{"formula": "YCsGeS4", "sg": "P2_1/m", "xc": "r²SCAN+rVV10 shifted to the HSE06 gap", "refractive index at long wavelengths": 2.18, "electronic permittivity": 4.77, "refractive index at 589 nm": 2.27, "birefringence at long wavelengths": 0.084, "birefringence at 589 nm": 0.105, "Abbe number": 19}
{"formula": "Ni3Sn-type AlLa3", "xc": "DFT (r2SCAN)", "states at the Fermi level [per eV per atom]": 1.15}
{"formula": "Zn2Mg5La", "sg": "Immm", "xc": "DFT (r2SCAN)", "width of hyperbolic range [eV]": 0.00, "mean interband ε2 from 800 to 2500 nm": 38}
{"formula": "Ti5NbBi2", "sg": "P-4m2", "case": "(001) surface, ending in Bi over 2 Ti", "xc": "DFT (r2SCAN)", "work function [eV]": 3.71}
{"formula": "SnB2O3F2", "sg": "P31m", "xc": "DFT (r2SCAN)", "largest shear thickness coupling k2 [%]": 13.5, "largest clamped film e31f [C/m²]": 0.47, "largest harvesting figure [GPa]": 2.1}
{"formula": "rhombohedral ZrCl2 (0001)/cubic ZnCr2O4 (111) junction", "xc": "r²SCAN+rVV10", "work of separation [J/m²]": 0.18, "shortest distance across [Å]": 2.86, "interface dipole [eV]": -0.28}
{"formula": "Cu3Ag3Co2", "sg": "Amm2", "xc": "DFT (r2SCAN)", "density of states within about 0.2 eV of the Fermi level [states/eV per atom]": 0.426, "spin polarisation near the Fermi level [%]": -35.50, "largest spin moment on one atom [μB]": 1.876}
{"formula": "Ti2MgN", "sg": "C2/m", "case": "using the MgZr2N cell parameters", "xc": "PBEsol+DMFT", "largest lasting moment of a d shell in the paramagnet [μB]": 0.188, "largest instantaneous moment of a d shell [μB]": 1.592, "mass enhancement of the quasiparticles": 1.252}
{"formula": "Al2AgCuTe4", "sg": "P1", "case": "ε_biax = +1% in the (001) plane", "xc": "DFT (PBEsol)", "volume [Å³ per atom]": 28.9}
{"formula": "amorphous Al2O3–MgSc interface", "xc": "DFT (r2SCAN)", "remark": "a learned potential made the glass", "work function of the parted electrode [eV]": 3.22, "unrelaxed work of separation [J/m²]": 2.50}
{"formula": "gallium(III) nitride", "case": "In–O defect pair (InGa–ON)", "xc": "hybrid DFT (HSE06)", "remark": "shallow levels aren't counted", "only stable charge [e]": 1}
{"formula": "CeNi2Sb2", "sg": "P4/nmm", "case": "neutral Sb vacancy, site 2b at 0.75 0.25 0.5, Sb-rich", "xc": "DFT (r2SCAN)", "defect formation energy [eV]": 1.47}
{"formula": "titanium(IV) oxysulfate", "sg": "Pnma", "xc": "r²SCAN+rVV10", "theoretical least direct gap [eV]": 2.61}
{"formula": "Rb3CmF8", "sg": "I4/mmm", "xc": "DFT (r2SCAN)", "energy above hull [meV/atom]": 2, "cohesive energy [eV/atom]": 4.10, "density [g/cm³]": 4.74, "net moment [μB per formula unit]": 5, "formation energy with spin-orbit coupling [eV/atom]": -3.051}
{"formula": "V6P2N", "sg": "C2/m", "xc": "DFT (r2SCAN)", "shear modulus [GPa]": 120, "Young's modulus [GPa]": 305, "Poisson ratio": 0.28, "density [g/cm³]": 5.97, "hydrostatic bulk modulus [GPa]": 225, "universal anisotropy index": 0.49}
{"formula": "InZrI6", "sg": "C2", "xc": "r²SCAN+rVV10 shifted to the HSE06 gap", "refractive index at long wavelengths": 2.97, "electronic permittivity": 8.83, "refractive index at 589 nm": 2.54, "birefringence at long wavelengths": 0.563, "birefringence at 589 nm": 0.194, "onset of direct absorption at 1 per μm [eV]": 0.62}
{"formula": "tetragonal CdZnTe2 (100) [zincblende (110)] with a cubic InSb (110) overlayer", "xc": "hybrid DFT (HSE06)", "remark": "not checked against measurements", "valence offset (film less substrate) [eV]": 0.77, "conduction offset (film less substrate) [eV]": -0.67}
{"formula": "Cr2CaSe4", "sg": "P2/m", "case": "evaluated at temperature T = 600 K", "xc": "DFT (r2SCAN)", "median speed (heat carriers along the worst direction) [km/s]": 1.3, "median lifetime (heat carriers along the worst direction) [ps]": 3.6}
{"formula": "VCaKBr6", "sg": "C2/c", "xc": "r²SCAN+U+rVV10", "theoretical band gap [eV]": 1.44}
{"formula": "Zn3Rh4Ge", "sg": "P4/mmm", "xc": "DFT (r2SCAN)", "colour CIELAB (L*)": 77, "colour CIELAB (a*)": -3, "colour CIELAB (b*)": 1, "colour CIELAB (C*)": 3}
{"formula": "Na3AsSO3·7H2O", "sg": "P2_1", "xc": "r²SCAN shifted to the HSE06 gap", "refractive index at long wavelengths": 1.56, "electronic permittivity": 2.44, "refractive index at 589 nm": 1.58, "birefringence at long wavelengths": 0.055, "birefringence at 589 nm": 0.061, "Abbe number": 45}
{"formula": "CdCaK2Sb2", "sg": "P-4m2", "case": "uniaxial strain ε = +2.4% along [100]", "xc": "hybrid DFT (HSE06)", "lowest optical phonon at the zone centre (negative if imaginary) [cm⁻¹]": 70.21}
{"formula": "MgBa2P2", "sg": "Ibam", "xc": "r²SCAN and r²SCAN+rVV10", "static permittivity": 19.9}
{"formula": "ZrVP2O8", "sg": "C2/m", "xc": "r²SCAN+U", "electron mass (along b) [m_e]": 1.5, "electron mass (along a) [m_e]": 3.4, "electron mass (normal to the ab plane) [m_e]": 7.2}
{"formula": "Pd5MnSb", "sg": "P4/mmm", "xc": "DFT (r2SCAN)", "field gradient Vzz (Mn) [×10²¹ V/m²]": -0.26, "field gradient's asymmetry (Mn)": 0.00, "quadrupole coupling size (Mn) [MHz]": 2.07, "highest NQR line (Mn) [MHz]": 0.621, "field gradient Vzz (Sb) [×10²¹ V/m²]": -4.24, "field gradient's asymmetry (Sb)": 0.00}
{"formula": "NiCrHf2", "sg": "P4/mmm", "xc": "DFT (r2SCAN)", "net moment [μB per atom]": 0.38}
{"formula": "Zr3HfSr4O12", "sg": "P-1", "xc": "r²SCAN+SOC", "valence spin splitting [meV]": 0.00, "valence spin splitting coefficient α [eV Å]": 0.00, "conduction spin splitting [meV]": 0.00, "conduction spin splitting coefficient α [eV Å]": 0.00}
{"formula": "KHCl2", "sg": "I4/mcm", "xc": "AFQMC", "cohesive energy [eV/atom]": 2.922}
{"formula": "PtRh6W", "sg": "C2/m", "xc": "DFT (r2SCAN)", "elastic constant (C46) [GPa]": 5.0}
{"formula": "disodium sulfide", "sg": "Pnma", "xc": "DFT (r2SCAN)", "elastic constant (C44) [GPa]": 5.0, "elastic constant (C55) [GPa]": 19.6, "elastic constant (C66) [GPa]": 18.0}
{"formula": "Y2ScMgO", "sg": "P4/mmm", "xc": "DFT (r2SCAN)", "resistivity times mean free path along worst axis [×10⁻¹⁶ Ω m²]": 20.1}
{"formula": "CdAl2GeN4", "sg": "Pmn21", "case": "temperature: 300", "xc": "r²SCAN+rVV10", "lattice thermal conductivity along c at 300 K by the Boltzmann equation in r2SCAN [W/(m K)]": 57.85}